Sc3TiIr4 in P4/mmm, no. 123 by DFT-r2SCAN → unit cell volume 129.8 Å³, number of atoms in the cell 8, volume per atom 16.22 Å³
MgZnAg2 in Fm-3m by PET-MAD-S 1.6 (machine-learned potential) → unit cell volume 264.6 Å³, number of atoms in the cell 16
La3In3Se2S4 in P1 by DFT-PBEsol → unit cell volume (12 atoms) 340.5 Å³
Gd2MnGa8 in P4/mmm, no. 123 by PBE+U → unit cell volume 209.9 Å³, number of atoms in the cell 11, volume per atom 19.08 Å³
BaCd2P2 in P-3m1, no. 164 by r²SCAN+rVV10 → unit cell volume (Z = 1) 126.7 Å³, volume per atom 25.34 Å³
alpha-Ta2C by DFT-HSE06 → unit cell volume 40.89 Å³, number of atoms in the cell 3
BaAuZnGa2 in I-4m2 by DFT (LDA) → unit cell volume 212.1 Å³, number of atoms in the cell 10, volume per atom 21.21 Å³
AuCu3-type YPd3 by r²SCAN+rVV10 → unit cell volume 67.68 Å³, number of atoms in the cell 4, volume per atom 16.92 Å³
Sc2InSe in R3m by PET-OMAD-S (machine-learned potential) → unit cell volume (hexagonal axes, 12 atoms) 261.2 Å³
BaTi2O5 in C2 by DFT-r2SCAN → unit cell volume 612.5 Å³, number of formula units Z 6
HfRhPtZn in I-4m2, no. 119 by DFT-HSE06 → unit cell volume 124.7 Å³, number of formula units Z 2
FrRb11(OCN)11(SCN) in P1, no. 1 by r²SCANh → unit cell volume 913.0 Å³, number of atoms in the cell 48